Calculated properties

HSE06 predicts that a sheet of hexagonal BN (space group P-6m2) (number of layers: 4) (remark: doubtful) has a surface ionisation energy of 6.6 eV.
PBEsol predicts that a sheet of ZrMo2O8 (+0.8% uniaxial strain in its plane, at right angles to a shortest lattice vector) has an ionisation energy of 8.8 eV.
PBE predicts that the (100) surface of orthorhombic HfBaTe3 (space group Pnma) (8.0-Å-thick slab) has a surface ionisation energy of 5.4 eV.
MS2 predicts that a sheet of Bi2SeTe2 (bilayer, parallel stacking, Te over Se) (remark: doubtful) has an ionisation energy of 5.9 eV.
PBEsol predicts that the (11-20) surface of trigonal Sn2GeSeTe2 (space group P3m1) (4.3-Å-thick slab) has a surface ionisation energy of 4.7 eV.
r2SCAN+rVV10 gives the (010) surface of orthorhombic InLiSe2 (space group Pna2_1) (4.3-Å-thick slab) a surface ionisation energy of 6.4 eV.
r2SCAN+D3(BJ) predicts that a sheet of Sb4Se3Te3 (remark: doubtful) has an ionisation energy of 5.2 eV.
PBEsol gives the (010) surface of monoclinic VTaO5 (space group P2_1/m) (7.4-Å-thick slab) a surface ionisation energy of 6.6 eV.
LDA gives a sheet of 1T-HfS2 (space group P-3m1) (number of layers: 2) a surface ionisation energy of 6.4 eV.
rSCAN predicts that the (11-20) surface of rhombohedral Al2PAs (space group R3m) (5.9-Å-thick slab) has a surface ionisation energy of 5.7 eV.
PBE gives the (110) surface of orthorhombic tridymite (SiO2) (space group C2221) (4.4 Å film) a surface ionisation energy of 8.3 eV. Experimentally, SiO2 (amorphous) has a surface ionisation energy of 9.4 eV.
r2SCAN+rVV10 predicts that the (001) surface of tetragonal YbCs2I2F2 (space group I4/mmm) has a surface ionisation energy of 2.9 eV.
HSE06@PBE gives a sheet of rhombohedral GaInSe2 (space group R3m) (number of layers: 3) (remark: doubtful) a surface ionisation energy of 5.9 eV.
PBEsol gives the (001) surface of tetragonal γ-AlLiO2 (11.0-Å-thick slab) a surface ionisation energy of 6.4 eV.
PBEsol gives the (010) surface of orthorhombic Sr3P4 (space group Fdd2) (8.6-Å-thick slab) a surface ionisation energy of 3.2 eV.
HSE06@PBE gives the (010) surface of orthorhombic Au2S3 (space group Fdd2) (3.6-Å-thick slab) (remark: doubtful: the step to a band edge, which was taken from another method's bands, may not hold here) a surface ionisation energy of 6.0 eV.
PBEsol+D3(BJ) gives a sheet of trigonal GaInS2 (space group P-3m1) (thickness 1 layer) (remark: doubtful) a surface ionisation energy of 6.5 eV.
LDA predicts that the (100) surface of orthorhombic WTiO5 (space group Pmn2_1) (9.5-Å-thick slab) has a surface ionisation energy of 6.9 eV.
PBEsol gives the (110) surface of GaVS4 (space group Cmcm) (5.6 Å film) a surface ionisation energy of 4.7 eV.
PBE gives the (11-20) surface of rhombohedral TiAu2MgGe2 (space group R3m) (6.4-Å-thick slab) a surface ionisation energy of 4.3 eV.
r2SCAN+D3(BJ) gives a sheet of 1T-SnSSe (number of layers: 3) (remark: doubtful) a surface ionisation energy of 6.6 eV.
PBEsol predicts that the (100) surface of MgZn2O3 (space group Cmc21) (4.9 Å film) has a surface ionisation energy of 6.4 eV.
PBE predicts that the (10-10) surface of hexagonal ZnMgSe2 (space group P6_3mc) (10.8-Å-thick slab) has a surface ionisation energy of 5.8 eV.